DFT results

1. Co6IrPd [Fm-3m]: DFT (r2SCAN) bulk modulus K 210 GPa
2. Si0.54Y0.26Mg0.2Ox glass: r2SCAN+rVV10 (remark: a learned potential made the glass) density ρ 3.321 g/cc, modulus of elasticity in tension 90.883 GPa, average coordination number of the cations 4.791, average nearest-neighbor bond length 1.947 Å, E_form -3.223 eV per atom
3. CaPt2Sn4Sr [Amm2, orthorhombic]: DFT (r2SCAN) color coordinate L* 76, a* value -1, CIELAB yellow-blue coordinate b* -1, C* (CIELAB color) 2
4. HgS3Zn2 [R3m, rhombohedral]: AM05+U direction-averaged hole mass m_h (harmonic mean) 0.391 m0